Computed values

According to MACE-MPA-0 (machine-learned potential), orthorhombic sodium lanthanum zirconium oxide NaLaZr<sub>2</sub>O<sub>6</sub> (Imm2) has a conventional cell volume (20 atoms) of 278.4 Å³.

At the HSE06 level, tetragonal yttrium manganese ruthenium silicide YMnRuSi<sub>2</sub> (I-4m2) shows a conventional cell volume (Z = 2) of 164.2 Å³.

At the HSE06 level, cubic sodium gold selenide NaAuSe (F-43m) shows a conventional cell volume of 269.2 Å³ and a number of atoms in the cell of 12.

According to PBEsol, orthorhombic GaAgTeSe (I2<sub>1</sub>2<sub>1</sub>2<sub>1</sub>) has a conventional cell volume of 431.4 Å³, a number of atoms in the cell of 16 and a volume per atom of 26.96 Å³.

At the r2SCAN+rVV10 level, tetragonal cesium thallium fluoride Cs<sub>3</sub>TlF<sub>4</sub> (I4/mmm) shows a conventional cell volume of 399.8 Å³, a number of formula units Z of 2 and a volume per atom of 24.99 Å³.

At the HSE06 level, orthorhombic Ag<sub>4</sub>Cl<sub>2</sub>IBr (Ama2) shows a conventional cell volume of 980.1 Å³, a number of formula units Z of 4 and a volume per atom of 30.63 Å³.

At the HSE06 level, triclinic copper zinc tin oxide Cu<sub>2</sub>ZnSnO<sub>4</sub> (P1) shows a conventional cell volume (Z = 3) of 303.1 Å³ and a volume per atom of 12.63 Å³.

According to PET-OMat-S+D3(BJ) (machine-learned potential), rhombohedral PbCs<sub>4</sub>CTe (R3m) has a conventional cell volume (hexagonal axes) of 1110 Å³, a number of formula units Z of 3 and a volume per atom of 52.88 Å³.